Computed values

crystal & space group & functional & isobaric heat capacity C$_{p}$ at 300 K (PBEsol) [J/(mol K)] & lab value \\
\hline
orthorhombic Ca$_{2}$Pt$_{3}$Si$_{5}$ & Ibam & PBEsol, quasi-harmonic to first order, at constant pressure, with the electrons' part, if any & 232 & - \\
ScZr5Sn2 & I4/mmm & PBEsol, quasi-harmonic to first order, at constant pressure, with the electrons' part, if any & 200.8 & - \\
tetragonal SmMo$_{2}$Si$_{2}$C & P4/mmm & PBEsol, quasi-harmonic to first order, at constant pressure & 130.8 & - \\
Tm4IrHg2Cd & P4/mmm & PBEsol, quasi-harmonic to first order, at constant pressure, with the electrons' part, if any & 204.8 & - \\
AuGa & Pnma & PBEsol, quasi-harmonic to first order, at constant pressure & 50.6 & - \\
tetragonal Sc$_{2}$Ni$_{2}$Sn & P4/mbm & PBEsol, quasi-harmonic to first order, at constant pressure, with the electrons' part, if any & 123.5 & - \\
C15 LaNi$_{2}$ & Fd-3m & PBEsol, quasi-harmonic to first order, at constant pressure, with the electrons' part, if any & 75.0 & LaNi2 (phase not stated): heat capacity 77.06 J/(mol K) (298.15 K) \\
cubic ScRu$_{2}$Al & Fm-3m & PBEsol, quasi-harmonic to first order, at constant pressure & 96.0 & - \\